DFT results

r2SCAN gives Pd3GaSn2 in Cmcm a Pd–Ga nearest-neighbor distance of 2.55 Å and a Pd–Sn nearest-neighbor distance of 2.73 Å.